Simulation summary

Q: What does r2SCAN give for CaMg(TeO₃)₂ in No. 15?
A: The vibrational contribution to the free energy at 50 K is 62 meV per atom, the vibrational contribution to the free energy at 100 K is 59 meV per atom, the vibrational contribution to the free energy at 200 K is 46 meV per atom, the vibrational contribution to the free energy at 298 K is 25 meV per atom, the vibrational contribution to the free energy at 600 K is -75 meV per atom and the vibrational contribution to the free energy at 1000 K is -263 meV per atom.

Task: estimate the r²SCAN+rVV10 result for RbHoS₂ in No. 166.
Answer: vibrational contribution to the free energy at 50 K 29 meV per atom, vibrational contribution to the free energy at 100 K 25 meV per atom, vibrational contribution to the free energy at 200 K 4 meV per atom, vibrational contribution to the free energy at 298 K -28 meV per atom, vibrational contribution to the free energy at 600 K -169 meV per atom and vibrational contribution to the free energy at 1000 K -414 meV per atom

Q: What does r2SCAN give for SrGeWO₆ in No. 149?
A: The vibrational contribution to the free energy at 50 K is 69 meV per atom, the vibrational contribution to the free energy at 100 K is 67 meV per atom, the vibrational contribution to the free energy at 200 K is 57 meV per atom, the vibrational contribution to the free energy at 298 K is 40 meV per atom, the vibrational contribution to the free energy at 600 K is -48 meV per atom and the vibrational contribution to the free energy at 1000 K is -220 meV per atom.

Q: What does r2SCAN give for ZnInF3 in Pm-3m?
A: The vibrational contribution to the free energy at 50 K is 31 meV per atom, the vibrational contribution to the free energy at 100 K is 26 meV per atom, the vibrational contribution to the free energy at 200 K is 4 meV per atom, the vibrational contribution to the free energy at 298 K is -29 meV per atom, the vibrational contribution to the free energy at 600 K is -171 meV per atom and the vibrational contribution to the free energy at 1000 K is -418 meV per atom.

Task: estimate the r²SCAN+rVV10 result for YBiTe₃ in No. 160.
Answer: vibrational contribution to the free energy at 50 K 17 meV per atom, vibrational contribution to the free energy at 100 K 9 meV per atom, vibrational contribution to the free energy at 200 K -22 meV per atom, vibrational contribution to the free energy at 298 K -65 meV per atom, vibrational contribution to the free energy at 600 K -241 meV per atom and vibrational contribution to the free energy at 1000 K -534 meV per atom

Q: What does r2SCAN give for LiCdBO₃ (lithium cadmium borate) in No. 2?
A: The vibrational contribution to the free energy at 50 K is 90 meV per atom, the vibrational contribution to the free energy at 100 K is 88 meV per atom, the vibrational contribution to the free energy at 200 K is 80 meV per atom, the vibrational contribution to the free energy at 298 K is 65 meV per atom, the vibrational contribution to the free energy at 600 K is -12 meV per atom and the vibrational contribution to the free energy at 1000 K is -165 meV per atom.

Task: estimate the r2SCAN result for Ca(OH)Cl (calcium chloride hydroxide) in No. 186.
Answer: vibrational contribution to the free energy at 50 K 109 meV per atom, vibrational contribution to the free energy at 100 K 107 meV per atom, vibrational contribution to the free energy at 200 K 96 meV per atom, vibrational contribution to the free energy at 298 K 76 meV per atom, vibrational contribution to the free energy at 600 K -17 meV per atom and vibrational contribution to the free energy at 1000 K -193 meV per atom

Q: What does r²SCAN+rVV10 give for Ba₂YScS₅ in No. 36?
A: The vibrational contribution to the free energy at 50 K is 33 meV per atom, the vibrational contribution to the free energy at 100 K is 30 meV per atom, the vibrational contribution to the free energy at 200 K is 11 meV per atom, the vibrational contribution to the free energy at 298 K is -17 meV per atom, the vibrational contribution to the free energy at 600 K is -148 meV per atom and the vibrational contribution to the free energy at 1000 K is -381 meV per atom.

Task: estimate the r2SCAN result for orthorhombic copper(II) tantalate in No. 47.
Answer: vibrational contribution to the free energy at 50 K 67 meV per atom, vibrational contribution to the free energy at 100 K 65 meV per atom, vibrational contribution to the free energy at 200 K 56 meV per atom, vibrational contribution to the free energy at 298 K 40 meV per atom, vibrational contribution to the free energy at 600 K -47 meV per atom and vibrational contribution to the free energy at 1000 K -218 meV per atom

Task: estimate the r2SCAN result for CaSiTeO₆ in No. 149.
Answer: vibrational contribution to the free energy at 50 K 83 meV per atom, vibrational contribution to the free energy at 100 K 83 meV per atom, vibrational contribution to the free energy at 200 K 77 meV per atom, vibrational contribution to the free energy at 298 K 65 meV per atom, vibrational contribution to the free energy at 600 K -4 meV per atom and vibrational contribution to the free energy at 1000 K -149 meV per atom

Task: estimate the r2SCAN result for ThSi2-type yttrium disilicide.
Answer: vibrational contribution to the free energy at 50 K 39 meV per atom, vibrational contribution to the free energy at 100 K 36 meV per atom, vibrational contribution to the free energy at 200 K 21 meV per atom, vibrational contribution to the free energy at 298 K -5 meV per atom, vibrational contribution to the free energy at 600 K -124 meV per atom and vibrational contribution to the free energy at 1000 K -342 meV per atom

Q: What does r²SCAN+rVV10 give for Sc₄GeTe₄ in No. 12?
A: The vibrational contribution to the free energy at 50 K is 27 meV per atom, the vibrational contribution to the free energy at 100 K is 22 meV per atom, the vibrational contribution to the free energy at 200 K is 1 meV per atom, the vibrational contribution to the free energy at 298 K is -32 meV per atom, the vibrational contribution to the free energy at 600 K is -175 meV per atom and the vibrational contribution to the free energy at 1000 K is -424 meV per atom.

Q: What does r2SCAN give for SmMg₂H₇ in No. 92?
A: The vibrational contribution to the free energy at 50 K is 140 meV per atom, the vibrational contribution to the free energy at 100 K is 139 meV per atom, the vibrational contribution to the free energy at 200 K is 133 meV per atom, the vibrational contribution to the free energy at 298 K is 124 meV per atom, the vibrational contribution to the free energy at 600 K is 74 meV per atom and the vibrational contribution to the free energy at 1000 K is -37 meV per atom.

Q: What does r²SCAN+rVV10 give for Ga₂Te₂S in No. 9?
A: The vibrational contribution to the free energy at 50 K is 28 meV per atom, the vibrational contribution to the free energy at 100 K is 22 meV per atom, the vibrational contribution to the free energy at 200 K is -1 meV per atom, the vibrational contribution to the free energy at 298 K is -36 meV per atom, the vibrational contribution to the free energy at 600 K is -185 meV per atom and the vibrational contribution to the free energy at 1000 K is -441 meV per atom.

Task: estimate the r2SCAN result for ZnTeO₄ in No. 15.
Answer: vibrational contribution to the free energy at 50 K 71 meV per atom, vibrational contribution to the free energy at 100 K 69 meV per atom, vibrational contribution to the free energy at 200 K 59 meV per atom, vibrational contribution to the free energy at 298 K 43 meV per atom, vibrational contribution to the free energy at 600 K -43 meV per atom and vibrational contribution to the free energy at 1000 K -211 meV per atom

Q: What does r2SCAN give for CsCl-type CoSi in Pm-3m?
A: The vibrational contribution to the free energy at 50 K is 49 meV per atom, the vibrational contribution to the free energy at 100 K is 48 meV per atom, the vibrational contribution to the free energy at 200 K is 38 meV per atom, the vibrational contribution to the free energy at 298 K is 20 meV per atom, the vibrational contribution to the free energy at 600 K is -78 meV per atom and the vibrational contribution to the free energy at 1000 K is -264 meV per atom.

Task: estimate the r2SCAN result for Cu2SiSe3 in Cmc21.
Answer: vibrational contribution to the free energy at 50 K 32 meV per atom, vibrational contribution to the free energy at 100 K 28 meV per atom, vibrational contribution to the free energy at 200 K 7 meV per atom, vibrational contribution to the free energy at 298 K -24 meV per atom, vibrational contribution to the free energy at 600 K -161 meV per atom and vibrational contribution to the free energy at 1000 K -402 meV per atom

Task: estimate the r2SCAN result for MoRu3 in Pmm2.
Answer: vibrational contribution to the free energy at 50 K 33 meV per atom, vibrational contribution to the free energy at 100 K 31 meV per atom, vibrational contribution to the free energy at 200 K 16 meV per atom, vibrational contribution to the free energy at 298 K -11 meV per atom, vibrational contribution to the free energy at 600 K -134 meV per atom and vibrational contribution to the free energy at 1000 K -356 meV per atom

Q: What does r2SCAN give for CaY₂S₄ in No. 62?
A: The vibrational contribution to the free energy at 50 K is 36 meV per atom, the vibrational contribution to the free energy at 100 K is 33 meV per atom, the vibrational contribution to the free energy at 200 K is 18 meV per atom, the vibrational contribution to the free energy at 298 K is -8 meV per atom, the vibrational contribution to the free energy at 600 K is -130 meV per atom and the vibrational contribution to the free energy at 1000 K is -351 meV per atom.

Task: estimate the r2SCAN result for ordered In₂.₅Ga₀.₅S₄ in No. 82.
Answer: vibrational contribution to the free energy at 50 K 30 meV per atom, vibrational contribution to the free energy at 100 K 25 meV per atom, vibrational contribution to the free energy at 200 K 3 meV per atom, vibrational contribution to the free energy at 298 K -30 meV per atom, vibrational contribution to the free energy at 600 K -172 meV per atom and vibrational contribution to the free energy at 1000 K -421 meV per atom

Task: estimate the r²SCAN+U result for Ni₂HfGeO₆ in No. 146.
Answer: vibrational contribution to the free energy at 50 K 69 meV per atom, vibrational contribution to the free energy at 100 K 68 meV per atom, vibrational contribution to the free energy at 200 K 61 meV per atom, vibrational contribution to the free energy at 298 K 46 meV per atom, vibrational contribution to the free energy at 600 K -34 meV per atom and vibrational contribution to the free energy at 1000 K -195 meV per atom

Q: What does r2SCAN give for β-Cu2V2O7 in C2/c?
A: The vibrational contribution to the free energy at 50 K is 71 meV per atom, the vibrational contribution to the free energy at 100 K is 70 meV per atom, the vibrational contribution to the free energy at 200 K is 59 meV per atom, the vibrational contribution to the free energy at 298 K is 42 meV per atom, the vibrational contribution to the free energy at 600 K is -47 meV per atom and the vibrational contribution to the free energy at 1000 K is -219 meV per atom.

Task: estimate the r2SCAN result for ScCr₆Ge₆ in No. 38.
Answer: vibrational contribution to the free energy at 50 K 35 meV per atom, vibrational contribution to the free energy at 100 K 32 meV per atom, vibrational contribution to the free energy at 200 K 16 meV per atom, vibrational contribution to the free energy at 298 K -10 meV per atom, vibrational contribution to the free energy at 600 K -132 meV per atom and vibrational contribution to the free energy at 1000 K -354 meV per atom

Task: estimate the r²SCAN+U result for Sr₇Mn₄O₁₅ in No. 14.
Answer: vibrational contribution to the free energy at 50 K 60 meV per atom, vibrational contribution to the free energy at 100 K 58 meV per atom, vibrational contribution to the free energy at 200 K 48 meV per atom, vibrational contribution to the free energy at 298 K 30 meV per atom, vibrational contribution to the free energy at 600 K -64 meV per atom and vibrational contribution to the free energy at 1000 K -244 meV per atom